Calculated properties

CaNi (space group P63/mmc) / r2SCAN+rVV10 / net magnetic moment: 0.1 μB/formula unit
KMo2F7 (space group C2) / DFT-r2SCAN / net magnetic moment: 0.00 μB per formula unit